DFT results

| formula | space group | functional | density of states within about 0.4 eV of the Fermi level [states/eV per atom] |
|---|---|---|---|
| Y3Ag2In | P4/mmm | DFT (PBEsol) | 0.833 |
| HfTi4MoN6 | P4/mmm | AM05 | 0.482 |